Simulation summary

| formula | symmetry | system | functional | result |
|---|---|---|---|---|
| monoclinic barium bismuth oxide | C2/m, monoclinic | temperature: 900, bands: hse06, carriers: holes, doping: 19 | AMSET without the carriers' screening of phonons (r²SCAN's bands fitted to HSE06's, with spin-orbit coupling) | AMSET-predicted Seebeck coefficient α at nh = 10¹⁹ cm⁻³ and T = 900 K 292 μV K⁻¹; AMSET-calculated p-type power factor maximized over carrier concentration at 900 K 19.6 μW/(cm K²); peak thermoelectric power factor (PF) for holes along the most favorable axis calculated with AMSET at 900 K 20.6 μW/(cm K²); AMSET peak σS² along the most favorable axis divided by σS² along the least favorable axis at equal p-type doping and 900 K 1.1; maximum p-type thermoelectric figure of merit at 900 K (assumed κL) 1.03 |
| In4S3 | Pnnm | temperature: 900, bands: hse06, carriers: holes, doping: 19 | AMSET without the carriers' screening of phonons (r²SCAN's bands fitted to HSE06's, with spin-orbit coupling) | AMSET-predicted Seebeck coefficient α at nh = 10¹⁹ cm⁻³ and T = 900 K 397 μV K⁻¹ |